Computed values

LaAgOTe in P4/nmm, holes by r2SCAN + SOC → maximum power factor divided by relaxation time at 300 K 3.6 ×10¹⁰ W/(m K² s), maximum power factor divided by relaxation time at 600 K 13 ×10¹⁰ W/(m K² s), maximum power factor divided by relaxation time at 900 K 24 ×10¹⁰ W/(m K² s)
tetragonal ordered Cd₀.₅Zn₀.₅S in P-4m2, mobile electrons by HSE06 + SOC → maximum power factor divided by relaxation time at 300 K 1.8 ×10¹⁰ W/(m K² s), maximum power factor divided by relaxation time at 600 K 4.8 ×10¹⁰ W/(m K² s), maximum power factor divided by relaxation time at 900 K 8.6 ×10¹⁰ W/(m K² s)
SbAs3Se6 in P21/m, electrons by HSE06 + SOC → maximum power factor divided by relaxation time at 300 K 6.5 ×10¹⁰ W/(m K² s), maximum power factor divided by relaxation time at 600 K 12 ×10¹⁰ W/(m K² s), maximum power factor divided by relaxation time at 900 K 17 ×10¹⁰ W/(m K² s)
hexagonal SrSnSi₃O₉ in P-6c2, mobile electrons by HSE06 + SOC → maximum power factor divided by relaxation time at 300 K 3.0 ×10¹⁰ W/(m K² s), maximum power factor divided by relaxation time at 600 K 7.9 ×10¹⁰ W/(m K² s), maximum power factor divided by relaxation time at 900 K 15 ×10¹⁰ W/(m K² s)
Ruddlesden–Popper Li₂La₂Ti₃O₁₀, mobile electrons by r2SCAN + SOC → maximum power factor divided by relaxation time at 300 K 4.5 ×10¹⁰ W/(m K² s), maximum power factor divided by relaxation time at 600 K 13 ×10¹⁰ W/(m K² s), maximum power factor divided by relaxation time at 900 K 22 ×10¹⁰ W/(m K² s)
tetragonal CuAuGa₂S₄ in I-4, p-type carriers by r2SCAN + SOC (remark: The undoped crystal's own electrons and holes change the coefficient by 10 μV/K or more up to 10¹⁹ per cm³ at 900 K, and the second set's often at heavier doping and lower temperature too. Those values hang on the gap, and on giving electrons and holes the same relaxation time. r2SCAN usually makes a gap too narrow. HSE06 gives these bands a gap of 1.59 eV) → maximum power factor divided by relaxation time at 300 K 11 ×10¹⁰ W/(m K² s), maximum power factor divided by relaxation time at 600 K 33 ×10¹⁰ W/(m K² s), maximum power factor divided by relaxation time at 900 K 50 ×10¹⁰ W/(m K² s)
CsCl-type AgF, p-type carriers by r2SCAN + SOC (remark: The undoped crystal's own electrons and holes change the coefficient by 10 μV/K or more up to 10²¹ per cm³ at 300 K, up to 10²¹ at 600 K and up to 10²¹ at 900 K, and the second set's often at heavier doping and lower temperature too. Those values, of which some even have their sign reversed, hang on the overlap, and on giving electrons and holes the same relaxation time. r2SCAN can close a real gap. HSE06 gives these bands a gap of 1.18 eV) → maximum power factor divided by relaxation time at 300 K 19 ×10¹⁰ W/(m K² s), maximum power factor divided by relaxation time at 600 K 29 ×10¹⁰ W/(m K² s), maximum power factor divided by relaxation time at 900 K 22 ×10¹⁰ W/(m K² s)
monoclinic LaY₇O₁₂ in C2/c, p-type carriers by HSE06 + SOC → maximum power factor divided by relaxation time at 300 K 13 ×10¹⁰ W/(m K² s), maximum power factor divided by relaxation time at 600 K 16 ×10¹⁰ W/(m K² s), maximum power factor divided by relaxation time at 900 K 17 ×10¹⁰ W/(m K² s)
orthorhombic KY(BH₄)₄ in Cmcm, p-type carriers by HSE06 + SOC → maximum power factor divided by relaxation time at 300 K 8.6 ×10¹⁰ W/(m K² s)
rhombohedral RbBiF₆ in R-3, p-type carriers by r2SCAN + SOC (remark: The holes are so heavy that they may hop rather than move in bands, which the calculation assumes) → maximum power factor divided by relaxation time at 300 K 9.8 ×10¹⁰ W/(m K² s), maximum power factor divided by relaxation time at 600 K 10 ×10¹⁰ W/(m K² s), maximum power factor divided by relaxation time at 900 K 9.5 ×10¹⁰ W/(m K² s)
pyrochlore Bi₂Sn₂O₇, mobile electrons by r2SCAN + SOC → maximum power factor divided by relaxation time at 300 K 6.7 ×10¹⁰ W/(m K² s), maximum power factor divided by relaxation time at 600 K 15 ×10¹⁰ W/(m K² s), maximum power factor divided by relaxation time at 900 K 23 ×10¹⁰ W/(m K² s)
trigonal SrCa₂Te₃ in P-3m1, mobile electrons by HSE06 + SOC → maximum power factor divided by relaxation time at 300 K 10 ×10¹⁰ W/(m K² s), maximum power factor divided by relaxation time at 600 K 28 ×10¹⁰ W/(m K² s), maximum power factor divided by relaxation time at 900 K 50 ×10¹⁰ W/(m K² s)
tetragonal Ba₂HfO₄ in I4/mmm, mobile electrons by r2SCAN + SOC → maximum power factor divided by relaxation time at 300 K 7.0 ×10¹⁰ W/(m K² s), maximum power factor divided by relaxation time at 600 K 26 ×10¹⁰ W/(m K² s), maximum power factor divided by relaxation time at 900 K 48 ×10¹⁰ W/(m K² s)
Ca2ZnF6 in P21/c, holes by r2SCAN + SOC (remark: The holes are so heavy that they may hop rather than move in bands, which the calculation assumes) → maximum power factor divided by relaxation time at 300 K 2.4 ×10¹⁰ W/(m K² s), maximum power factor divided by relaxation time at 600 K 1.6 ×10¹⁰ W/(m K² s), maximum power factor divided by relaxation time at 900 K 1.7 ×10¹⁰ W/(m K² s)
trigonal AlSiSe₃ in P-31m, p-type carriers by HSE06 + SOC → maximum power factor divided by relaxation time at 300 K 24 ×10¹⁰ W/(m K² s), maximum power factor divided by relaxation time at 600 K 39 ×10¹⁰ W/(m K² s), maximum power factor divided by relaxation time at 900 K 48 ×10¹⁰ W/(m K² s)
rhombohedral RbCd₄As₃ in R-3m, p-type carriers by r2SCAN + SOC (remark: The undoped crystal's own electrons and holes change the coefficient by 10 μV/K or more up to 10¹⁹ per cm³ at 300 K, up to 10²⁰ at 600 K and up to 10²⁰ at 900 K, and the second set's often at heavier doping and lower temperature too. Those values, of which some even have their sign reversed, hang on the gap, and on giving electrons and holes the same relaxation time. r2SCAN usually makes a gap too narrow) → largest ratio of power factor to scattering time at 300 K with a thermopower of at least 100 μV/K in magnitude 3.4 ×10¹⁰ W/(m K² s), largest ratio of power factor to scattering time at 600 K with a thermopower of at least 100 μV/K in magnitude 13 ×10¹⁰ W/(m K² s)
Mg2ZnF6 in Pnnm, electrons by r2SCAN + SOC → maximum power factor divided by relaxation time at 600 K 8.7 ×10¹⁰ W/(m K² s), maximum power factor divided by relaxation time at 900 K 16 ×10¹⁰ W/(m K² s)
Pb4Zr3TiO12 in I4mm, electrons by r2SCAN + SOC → maximum power factor divided by relaxation time at 300 K 2.5 ×10¹⁰ W/(m K² s), maximum power factor divided by relaxation time at 600 K 6.6 ×10¹⁰ W/(m K² s), maximum power factor divided by relaxation time at 900 K 11 ×10¹⁰ W/(m K² s)
monoclinic ordered RuAs₁.₅P₀.₅ in Pm, mobile electrons by r2SCAN + SOC (remark: The undoped crystal's own electrons and holes change the coefficient by 10 μV/K or more up to 10¹⁹ per cm³ at 600 K and up to 10²⁰ at 900 K, and the second set's often at heavier doping and lower temperature too. Those values, of which some even have their sign reversed, hang on the gap, and on giving electrons and holes the same relaxation time. r2SCAN usually makes a gap too narrow. HSE06 gives these bands a gap of 0.84 eV) → maximum power factor divided by relaxation time at 300 K 9.2 ×10¹⁰ W/(m K² s), maximum power factor divided by relaxation time at 600 K 28 ×10¹⁰ W/(m K² s), maximum power factor divided by relaxation time at 900 K 61 ×10¹⁰ W/(m K² s)
triclinic ordered Ge₀.₃₁₂₅Si₀.₆₈₇₅ in P1, mobile electrons by HSE06 + SOC → maximum power factor divided by relaxation time at 300 K 15 ×10¹⁰ W/(m K² s), maximum power factor divided by relaxation time at 600 K 35 ×10¹⁰ W/(m K² s), maximum power factor divided by relaxation time at 900 K 58 ×10¹⁰ W/(m K² s)
rhombohedral InS in R-3m, mobile electrons by r2SCAN + SOC → largest ratio of power factor to scattering time at 600 K with a thermopower of at least 100 μV/K in magnitude 4.6 ×10¹⁰ W/(m K² s), largest ratio of power factor to scattering time at 900 K with a thermopower of at least 100 μV/K in magnitude 9.4 ×10¹⁰ W/(m K² s)
orthorhombic BaWO₄ in Cmcm, mobile electrons by HSE06 + SOC → maximum power factor divided by relaxation time at 300 K 7.5 ×10¹⁰ W/(m K² s), maximum power factor divided by relaxation time at 600 K 20 ×10¹⁰ W/(m K² s), maximum power factor divided by relaxation time at 900 K 34 ×10¹⁰ W/(m K² s)
cubic CsNbN₂ in Fd-3m, mobile electrons by HSE06 + SOC → maximum power factor divided by relaxation time at 300 K 5.2 ×10¹⁰ W/(m K² s), maximum power factor divided by relaxation time at 600 K 20 ×10¹⁰ W/(m K² s), maximum power factor divided by relaxation time at 900 K 45 ×10¹⁰ W/(m K² s)
DyCl3 in Cmcm, holes by DFT-HSE06 → maximum power factor divided by relaxation time at 300 K 8.6 ×10¹⁰ W/(m K² s), maximum power factor divided by relaxation time at 600 K 21 ×10¹⁰ W/(m K² s), maximum power factor divided by relaxation time at 900 K 34 ×10¹⁰ W/(m K² s)